First-principles data

Formula  Symmetry  Theory  Remark  Result
trigonal LiNbF6 (lithium hexafluoroniobate)  P-31c  optB86b-vdW  -  total magnetic moment 0.00 μB per formula unit
triclinic Mg2Co2ZnO5  P1  DFT-r2SCAN  -  total spin moment 0.00 μB per formula unit
orthorhombic AgCoGaO3  Pmn2_1  DFT-PBE  another spin order may be lower  net moment 3.09 μB/formula unit
tetragonal Hf10Rh4Zn  I4/mmm  DFT-r2SCAN  -  magnetic moment per formula unit 0.00 μB
cubic CoFe  Pm-3m  DFT-PBEsol  -  net moment per formula unit 4.42 μB
monoclinic Sn3WO6  C2/c  r²SCAN+rVV10  -  net magnetic moment 0.00 μB per formula unit
orthorhombic Th2GeO6  Ccce  DFT-PBEsol  -  net moment per formula unit 0.00 μB
cubic BaSrCrRuO6  F-43m  DFT-r2SCAN  -  magnetic moment 0.00 μB per formula unit
orthorhombic Ag2MnSiSe4  Pmn2_1  DFT-HSE06  -  total magnetic moment 0.00 μB per formula unit
tetragonal EuNiSnGe2  I4mm  rMS-RPBEl  another spin order may be lower  net moment m per formula unit 6.86 μB
ScBiFe2O6  R3  r²SCAN+rVV10  not the ground state  net magnetic moment 10.0 μB per formula unit
CsNb3O2N4  Immm  r²SCAN+rVV10  -  magnetic moment per formula unit 0.00 μB
hexagonal TlCu3Te3  P6_3/m  r²SCAN+rVV10  -  net magnetic moment 0.00 μB/formula unit
pyrite-type CdS2  Pa-3  DFT-HSE06  -  magnetic moment 0.00 μB/formula unit
orthorhombic Rb2PdH3  Immm  r²SCAN+rVV10  -  net moment 0.00 μB/formula unit
Ba3SrO4  Pm-3m  DFT-r2SCAN  -  magnetic moment per formula unit 0.00 μB
Sr2Ta2O7  Fd-3m  DFT-r2SCAN  -  magnetic moment per formula unit 0.00 μB
stannite silver zinc tin sulfide  -  HSEsol  -  magnetic moment 0.00 μB/formula unit
tetragonal Cu2RhCo4Ni  P4/mmm  vdW-DF-C09  another spin order may be lower  magnetic moment 8.10 μB per formula unit
trigonal GdPdSbO6  P312  DFT-r2SCAN  -  total magnetic moment per formula unit 7.00 μB
tetragonal Na2HgI4  I-42m  r²SCAN+rVV10  -  magnetic moment per formula unit 0.00 μB
tetragonal Fe5Co2Ni  I4/mmm  SOGGA11  -  total magnetic moment 16.77 μB per formula unit
G-phase Mg6Ni16Si7  -  r²SCAN+rVV10  -  total spin moment 0.00 μB per formula unit
tetragonal Sm4O4BrCl3  P4mm  DFT-PBE  4f moments left out  net magnetic moment 0.00 μB per formula unit